ZrVGe (space group #129)
functional: DFT (r2SCAN)
unit cell volume: 101.9 Å³
number of formula units Z: 2